tetragonal Na6S2Se (space group #139) by DFT (PBEsol) => volume of the conventional unit cell 430.8 Å³, number of formula units Z 2